Na2UO4 (Cmmm): calculated and measured properties

Density. Calculations give 5.23 g/cm³ with r2SCAN+rVV10 and 5.11 g/cm³ with DFT-r2SCAN. In the lab it is 5.71 g/cm³ (orthorhombic).